Formula & Symmetry & Method & Result & observed \\
\hline
europium trihydroxide & No. 176 & r2SCAN & E_hull 0.0 meV/atom; E_coh per atom 4.36 eV per atom; D_calc 5.28 g/cm³ & density 5.37 g/cm³ \\
CdGe3Br8 & R-3m & r2SCAN+rVV10 & E_hull 16 meV/atom; E_coh per atom 2.78 eV per atom; D_calc 4.60 g/cm³ & - \\
GdCmZr2O7 & No. 74 & r2SCAN & E_hull 10 meV/atom; E_coh per atom 7.26 eV per atom; D_calc 7.74 g/cm³; net magnetic moment 0.00 μB per formula unit; SOC-corrected formation energy -3.695 eV per atom & - \\
Cm3AsS5Cl2 & No. 9 & r2SCAN & E_hull 0.0 meV/atom; E_coh per atom 4.75 eV per atom; D_calc 6.77 g/cm³; net magnetic moment 7 μB per formula unit; SOC-corrected formation energy -1.860 eV per atom & - \\
K3MoF8 & No. 15 & r2SCAN+U & E_hull 0.0 meV/atom; D_calc 3.21 g/cm³ & - \\
RbPt2S3 & No. 164 & r2SCAN+rVV10 & E_hull 0.0 meV/atom; E_coh per atom 4.51 eV per atom; D_calc 6.61 g/cm³; SOC-corrected formation energy -0.774 eV per atom & - \\
NpOBr & No. 129 & r2SCAN+rVV10 & E_hull 0.0 meV/atom; E_coh per atom 6.01 eV per atom; D_calc 9.33 g/cm³; SOC-corrected formation energy -2.848 eV per atom & - \\
TlPbPS4 & No. 62 & r2SCAN+rVV10 & E_hull 0.0 meV/atom; E_coh per atom 3.60 eV per atom; D_calc 5.42 g/cm³; SOC-corrected formation energy -0.492 eV per atom & density 5.405 g/cm³ (orthorhombic, X-ray density) \\
K2LiNbO4 & P21/c & r2SCAN & E_hull 18 meV/atom; E_coh per atom 5.09 eV per atom; D_calc 3.09 g/cm³ & - \\
InGaCr2O6 & No. 146 & r2SCAN+U & E_hull 45 meV/atom; D_calc 6.14 g/cm³ & - \\
K3O(NO2) & No. 108 & r2SCAN & E_hull 22 meV/atom; E_coh per atom 3.34 eV per atom; D_calc 2.24 g/cm³ & - \\
BiUVO6 & No. 163 & r2SCAN+U & E_hull 108 meV/atom; D_calc 7.85 g/cm³ & - \\
CsLiZrBr6 & No. 163 & r2SCAN+rVV10 & E_hull 65 meV/atom; E_coh per atom 3.65 eV per atom; D_calc 3.55 g/cm³ & - \\
K2NpS3 & No. 12 & r2SCAN+rVV10 & E_hull 0.0 meV/atom; E_coh per atom 4.43 eV per atom; D_calc 4.18 g/cm³; SOC-corrected formation energy -1.765 eV per atom & - \\
Tl2CeF6 & No. 71 & r2SCAN & E_hull 0.0 meV/atom; E_coh per atom 4.60 eV per atom; D_calc 6.59 g/cm³; SOC-corrected formation energy -3.063 eV per atom & - \\
Rb2Ge3Br8 & No. 12 & r2SCAN+rVV10 & E_hull 61 meV/atom; E_coh per atom 2.96 eV per atom; D_calc 3.77 g/cm³ & - \\
Hf2ON2 & No. 9 & r2SCAN & E_hull 73 meV/atom; E_coh per atom 7.43 eV per atom; D_calc 10.61 g/cm³; SOC-corrected formation energy -2.394 eV per atom & - \\
TlWF6 & No. 2 & r2SCAN+U & E_hull 0.0 meV/atom; D_calc 6.47 g/cm³ & - \\
PbSb2Te4 & R-3m & r2SCAN+rVV10 & E_hull 7 meV/atom; E_coh per atom 2.90 eV per atom; D_calc 6.87 g/cm³; SOC-corrected formation energy -0.196 eV per atom & - \\
Tl3AtCl2 & No. 15 & r2SCAN+rVV10 & E_hull 59 meV/atom; D_calc 6.85 g/cm³; SOC-corrected formation energy -0.843 eV per atom & - \\
LiOsWO6 & No. 102 & r2SCAN & E_hull 38 meV/atom; E_coh per atom 5.70 eV per atom; D_calc 8.10 g/cm³; SOC-corrected formation energy -1.840 eV per atom & - \\
K4Pu3ZrO12 & Im-3m & r2SCAN & E_hull 32 meV/atom; E_coh per atom 5.44 eV per atom; D_calc 6.50 g/cm³; SOC-corrected formation energy -2.862 eV per atom & - \\
NaCrTiS4 & No. 8 & r2SCAN & E_hull 0.0 meV/atom; E_coh per atom 4.38 eV per atom; D_calc 2.92 g/cm³ & - \\
Bi2AlS4I & No. 12 & r2SCAN+rVV10 & E_hull 38 meV/atom; E_coh per atom 3.51 eV per atom; D_calc 5.69 g/cm³; SOC-corrected formation energy -0.610 eV per atom & - \\